First-principles data

When Ag2SnSTe2 (P3m1) is calculated with DFT-r2SCAN, the cell volume V (6 atoms) is 146.1 Å³.
When CdK$_{2}$STe$_{3}$Th (Pm) is calculated with DFT-PBEsol, the cell volume V (Z = 1) is 277.9 Å³ and the volume per atom is 34.73 Å³.
We ran PET-OMat-S (machine-learned potential) on the Hf-Ir-Cu-In compound HfIrCuIn (F-43m) and found that its cell volume V is 271.7 Å³ and its number of atoms in the cell is 16.
We ran SevenNet-l3i5 (machine-learned potential) on ZrVB2 (P4/mmm) and found that its cell volume V is 50.63 Å³ and its number of atoms in the cell is 4.
When the Ca-Ni-Ga compound Ca$_{2}$Ni$_{3}$Ga (R-3m) is calculated with DFT-r2SCAN, the cell volume V (hexagonal axes, Z = 3) is 289.3 Å³ and the volume per atom is 16.07 Å³.
When Al$_{2}$CaN$_{6}$Si$_{2}$Sr (P1) is calculated with DFT-r2SCAN, the cell volume V is 143.9 Å³, the number of formula units Z is 1 and the volume per atom is 11.99 Å³.
When ScIrAs (scandium iridium arsenide) (Pnma) is calculated with DFT-r2SCAN, the cell volume V (Z = 4) is 197.2 Å³ and the volume per atom is 16.43 Å³.
We ran r2SCAN+rVV10 on GeSe$_{2}$Sn (Pmn2$_{1}$) and found that its cell volume V is 203.1 Å³ and its number of formula units Z is 2.
When AsHSr (P2$_{1}$/m) is calculated with GAM, the cell volume V (6 atoms) is 142.5 Å³.
When NOS$_{2}$Y$_{3}$ (C2/m) is calculated with DFT-r2SCAN, the cell volume V is 543.5 Å³ and the number of atoms in the cell is 28.
We ran DFT-PBEsol on Ni$_{2}$AlSi$_{3}$ (nickel aluminum silicide) (C222$_{1}$) and found that its cell volume V is 308.8 Å³, its number of formula units Z is 4 and its volume per atom is 12.87 Å³.
We ran r2SCAN+rVV10 on Pb$_{3}$Te$_{4}$ (lead telluride) (R-3m) and found that its cell volume V (hexagonal axes) is 715.9 Å³, its number of atoms in the cell is 21 and its volume per atom is 34.09 Å³.
We ran r2SCAN+U on YCoMnF$_{7}$ (yttrium cobalt manganese fluoride) (P2$_{1}$/c) and found that its cell volume V (80 atoms) is 992.8 Å³.
When B$_{2}$Se$_{2}$Te (Cmcm) is calculated with r2SCAN+rVV10, the cell volume V (Z = 4) is 481.2 Å³.
When PbSi2CGe2 (Cm) is calculated with SevenNet-0 (machine-learned potential), the cell volume V is 256.9 Å³ and the number of atoms in the cell is 12.
We ran MACE-MPA-0 (machine-learned potential) on karrooite (MgO$_{5}$Ti$_{2}$) (Cmcm) and found that its cell volume V (32 atoms) is 374.9 Å³.
We ran r2SCAN+rVV10 on Rb2YAcSe4 (P2/m) and found that its cell volume V is 264.6 Å³ and its number of formula units Z is 1.
When YSc$_{4}$N$_{5}$ (yttrium scandium nitride) (P4/nmm) is calculated with DFT-r2SCAN, the cell volume V (80 atoms) is 968.0 Å³ and the volume per atom is 12.10 Å³.
We ran EAM (force field) on the Co-Al compound CoAl$_{6}$ (I4/mmm) and found that its cell volume V (14 atoms) is 221.0 Å³ and its volume per atom is 15.79 Å³.
When Li$_{2}$BeO$_{2}$ (lithium beryllium oxide) (Ibam) is calculated with DFT-r2SCAN, the cell volume V (Z = 4) is 155.0 Å³ and the volume per atom is 7.750 Å³.
We ran r2SCAN+U+rVV10 on Fe$_{10}$Ni$_{2}$O$_{21}$Se$_{2}$ (R-3c) and found that its cell volume V (hexagonal axes) is 2188 Å³, its number of formula units Z is 6 and its volume per atom is 10.42 Å³.
We ran DFT-r2SCAN on AgAuZnCl$_{4}$ (silver gold zinc chloride) (I-4) and found that its cell volume V (14 atoms) is 376.7 Å³.
When hexagonal La$_{2}$O$_{3}$ (P-3m1) is calculated with SevenNet-0 (machine-learned potential), the cell volume V (Z = 1) is 83.08 Å³.
When ordered Ge$_{0.75}$Si$_{0.25}$ (P-4m2) is calculated with PET-MAD-S 1.6 (machine-learned potential), the cell volume V (4 atoms) is 88.51 Å³.